According to r2SCAN+D3(BJ), Ti3S4Te2 [#164] ((0001) in-plane biaxial strain of -1.5%) has an electronic density of states near the Fermi level (within about 0.2 eV) of 0.356 states/eV per atom, an E(ε) − E(0) of 4.503 meV/atom and an average in-plane normal stress (+ tensile, − compressive) of -2.198 GPa.

According to r2SCAN+rVV10 with HSE06 band edges, I4/mmm In(101)/P4/nmm Bi2OS2(001) (remark: this method failed a lab check: a barrier's change between two metals on one substrate) has a φ_Bp of 1.44 eV.

According to r2SCAN with HSE06 band edges, substitutional aluminum on the silicon site (AlSi) in Be2Si2As3P [#5] (under the most favorable growth conditions for the defect) has a defect formation energy at the valence band maximum (q = 0) of 0.88 eV and a defect formation energy at the valence band maximum (q = -1) of 0.93 eV.

According to r2SCAN+rVV10 with HSE06 band edges, P42/nmc HfO2(101) on P63/mmc MoS2(0001) has a valence band offset E_v(film) − E_v(substrate) of -2.39 eV and a conduction band offset E_c(film) − E_c(substrate) of 2.47 eV. As measured, the interface of HfO2 with MoS2 has a conduction band offset of 1.52 eV (HfO2's edge is the higher, monolayer MoS2).

According to HSEsol, ScZn2 [#65] (remark: doubtful: it includes the strain energy of another functional's geometry) has a structural energy difference relative to the P6/mmm form of 1.26 meV/atom.

At the r2SCAN+rVV10 level, Rb4Ce3PaS8 [R-3m] shows a Ce-5d N(E_F) per eV per Ce atom of 0.61, a Ce-4f N(E_F) per eV per Ce atom of 0.86, a Pa-6d N(E_F) per eV per Pa atom of 0.54, a Pa-5f N(E_F) per eV per Pa atom of 2.14 and a S-3p N(E_F) per eV per S atom of 0.037.

According to r2SCAN meta-GGA, the (11-21) surface of HfZr [P-6m2] has an E_surf of 2.0 J m⁻².

At the r2SCAN+U level, NbVO4 [P21/c] shows an EFG tensor eigenvalue V_zz for Nb of -5.15 ×10²¹ V/m², an electric field gradient asymmetry η at the niobium nucleus of 0.08, a magnitude of C_Q(Nb) of 39.9 MHz, a highest Nb NQR frequency of 6.64 MHz, an EFG tensor eigenvalue V_zz for V of -7.36 ×10²¹ V/m² and an electric field gradient asymmetry η at the vanadium nucleus of 0.21.

According to r2SCAN meta-GGA, Ti2MnCu [#123] has a width of the photon-energy range with hyperbolic dispersion of 0.00 eV and an average interband dielectric loss factor ε″ over the 800–2500 nm band of 27.

At the HSE06 hybrid DFT level, Bi2NiO6 [#136] shows a maximum local moment m_max of 1.72 μB, a magnetisation μ_0M of 0.00 T and an energy gain of the FM state over the most stable alternative spin configuration of -8 meV per magnetic atom.

At the r2SCAN meta-GGA level, lanthanum oxytelluride (La2O2Te) [#139] shows a bulk modulus divided by modulus of rigidity of 2.01, a longitudinal elastic wave velocity (v_l) of 4.31 km s⁻¹, a transverse sound velocity of 2.35 km s⁻¹, an average elastic wave velocity v_m of 2.63 km s⁻¹, a Debye temperature T_D of 277 K and a κ_ph,min of 0.63 W/m·K.

According to RPA+ on r2SCAN's orbitals, arsenic hopping between interstitial positions in diamond-cubic carbon (charge state -1) (remark: The program warned of excitonic_instability at the lowest form or on the highest hop, so an electronic state may not be the lowest; At the highest saddle the closed shell isn't the lowest electronic state; If the spin changes on the way, to 2 unpaired electrons, the barrier in r2SCAN could be as low as 7.31 eV; If the spin changes on the way, to 2 unpaired electrons, the barrier in HSE06 could be as low as 7.57 eV; r2SCAN's gap at that k-point is only 0.31 eV in one structure, and the RPA is unsure at small gaps; r2SCAN's own value at that k-point differs by 0.80 eV from that with the cell's usual sampling, so the defect's levels disperse or its state differs) has a ΔE_m for three-dimensional migration of 8.07 eV.